First-principles data

PtSi4P4 [P1] by r2SCAN shifted to the HSE06 gap -> refractive index n at 12° from [010] (λ = 589 nm) 3.74, n at 589 nm along the indicatrix axis 35° from the crystallographic c axis 3.73, n at 589 nm along the indicatrix axis 55° from the crystallographic c axis 4.11
amblygonite (LiAl(PO4)F) by r2SCAN shifted to the HSE06 gap -> refractive index n at 50° from [010] (λ = 589 nm) 1.57, n at 589 nm along the indicatrix axis 8° from the crystallographic c axis 1.57, n(589 nm) at 35° from the a axis 1.58
lithium vanadium fluoride (Li2VF4) [Imma] by r2SCAN+U shifted to the HSE06 gap -> a-axis refractive index at 589 nm 1.45, refractive index along the b axis at 589 nm 1.51, refractive index along the c axis at 589 nm 1.47
BaSr3Cu8(BO3)8 [P222] by r2SCAN shifted to the HSE06 gap -> a-axis refractive index at 589 nm 1.61, refractive index along the b axis at 589 nm 1.82, refractive index along the c axis at 589 nm 1.85
C2H7NO3S [P21/c] by r2SCAN+rVV10 shifted to the HSE06 gap -> n at 589 nm along the indicatrix axis 38° from the crystallographic c axis 1.60, n(589 nm) at 41° from the a axis 1.63, refractive index along the b axis at 589 nm 1.63
potassium lead palladium fluoride (KPbPdF6) [Imma] by r2SCAN shifted to the HSE06 gap -> a-axis refractive index at 589 nm 1.71, refractive index along the b axis at 589 nm 1.92, refractive index along the c axis at 589 nm 1.72
NaLiPtF6 [P-31c] by r2SCAN shifted to the HSE06 gap -> refractive index for 589 nm light polarised normal to the c axis 1.62, refractive index along the c axis at 589 nm 1.60
RbHIF7 [P-1] by r2SCAN shifted to the HSE06 gap+SOC -> n at 589 nm along the indicatrix axis 57° from the crystallographic c axis 1.53, n(589 nm) at 35° from the a axis 1.58, refractive index n at 20° from [010] (λ = 589 nm) 1.61
Zn2VN3 [Cmc21] by r2SCAN shifted to the HSE06 gap -> a-axis refractive index at 589 nm 3.12, refractive index along the b axis at 589 nm 2.88, refractive index along the c axis at 589 nm 2.89
C4H4O4Pb [P21/c] by r2SCAN shifted to the HSE06 gap+SOC -> n at 589 nm along the indicatrix axis 29° from the crystallographic c axis 1.83, refractive index along the b axis at 589 nm 1.83, n(589 nm) at 45° from the a axis 1.91
lead tungsten oxide (Pb3WO6) [P2_1/c] by r2SCAN+rVV10 shifted to the HSE06 gap -> refractive index along the b axis at 589 nm 2.42, n(589 nm) at 33° from the a axis 2.44, n at 589 nm along the indicatrix axis 36° from the crystallographic c axis 2.53
cesium silver magnesium fluoride (Cs2AgMgF6) [P4/mmm] by r2SCAN shifted to the HSE06 gap -> refractive index for 589 nm light polarised normal to the c axis 3.27, refractive index along the c axis at 589 nm 1.62
Pb2CuO2IBr [Cm] by r2SCAN+rVV10 shifted to the HSE06 gap -> refractive index n at 48° from [010] (λ = 589 nm) 2.63, n(589 nm) at 25° from the a axis 3.03, n at 589 nm along the indicatrix axis 43° from the crystallographic c axis 3.38
BaTi3(BO3)4 [C2] by r2SCAN+U shifted to the HSE06 gap -> n at 589 nm along the indicatrix axis 44° from the crystallographic c axis 1.62, refractive index along the b axis at 589 nm 1.84, n(589 nm) at 22° from the a axis 1.95
C16H15FN2O4 [P-1] by r2SCAN+rVV10 shifted to the HSE06 gap -> n(589 nm) at 37° from the a axis 1.63, refractive index n at 32° from [010] (λ = 589 nm) 1.68, n at 589 nm along the indicatrix axis 35° from the crystallographic c axis 1.84
SrCu(SeO4)2 [P-1] by r2SCAN shifted to the HSE06 gap -> n at 589 nm along the indicatrix axis 42° from the crystallographic c axis 1.74, refractive index n at 55° from [010] (λ = 589 nm) 1.79, n(589 nm) at 15° from the a axis 1.82